Simulation summary

[DFT (PBEsol)] tetragonal MnFe2Al3 [P4/mmm]: volume = 11.9 Å³/atom